First-principles data

[DFT (PBEsol)] MgCdAt4 (space group P2221), 2 + 2 superlattice: hole mass (harmonic mean over directions) = 0.460 m_e
[DFT (PBEsol)] Mg2AgAlSe4 (space group I-42m) (remark: doubtful): hole mass (harmonic mean over directions) = 0.542 m_e